When In4AlPSb4 (Imm2) is calculated with PET-OMAD-S (machine-learned potential), the unit cell volume (20 atoms) is 623.9 Å³. We ran r²SCAN+U on Fe4H3O8 (Pm, #6) and found that its volume of the conventional unit cell is 137.1 Å³, its number of atoms in the cell is 15 and its volume per atom is 9.140 Å³. When Ga2AlInO6 (gallium aluminum indium oxide) (R3, #146) is calculated with r²SCAN, the conventional cell volume (hexagonal axes) is 300.2 Å³ and the number of atoms in the cell is 30. We ran HSE12+SOC on Ga5AlSb4As2 (P3m1) and found that its cell volume V (Z = 1) is 326.6 Å³.